orthorhombic HgPbP₁₄ [Pnma]
functional: r²SCAN
electron density of states mass: 2.9 m_e
effective density of conduction states at 300 K: 1.2e+20 per cm³
distance to the next conduction band: 0.00 eV
hole mass: 1.2 m_e
hole density of states mass: 1.6 m_e
effective density of valence states at 300 K: 5.2e+19 per cm³

cubic PdCuAl₂ [Fm3̄m]
functional: r²SCAN
reflectance (450 nm): 56 %
reflectance (550 nm): 57 %
reflectance (633 nm): 54 %
reflectance (650 nm): 53 %

MoRuP [P-62m]
functional: r²SCAN
mean Bader basin volume (Mo): 13.5 Å³
mean Bader basin volume (Ru): 14.1 Å³
mean Bader basin volume (P): 13.1 Å³

trigonal FrRbTeF₆ [P3]
functional: r²SCAN
electrons per atom (filled shells, F 2p): 5.7
band centre from the valence band top (filled shells, F 2p): -3.19 eV

cubic ScNi₄Pt [F4̄3m]
functional: r²SCAN
plasma frequency: 3.43 eV
rms Fermi velocity: 2.34 ×10⁵ m/s
resistivity times mean free path: 11.4 ×10⁻¹⁶ Ω m²
spin polarisation of current: -4 %

cubic VMnRuGe [F4̄3m]
functional: r²SCAN
colour CIELAB (L*): 85
colour CIELAB (a*): -6
colour CIELAB (b*): 6
colour CIELAB (C*): 9

HfPtZn [P-62m]
functional: r²SCAN
absorption of a small sphere in water (400 to 700 nm): 14 μm²/μm³
absorption of a small sphere in water (700 to 1350 nm): 7.2 μm²/μm³

monoclinic Y₆AsP₂S₃ [C2/m]
functional: r²SCAN
shear modulus: 61.2 GPa
Young's modulus: 150 GPa
Poisson ratio: 0.23
density: 4.74 g/cm³
hydrostatic bulk modulus: 91.0 GPa
universal anisotropy index: 0.63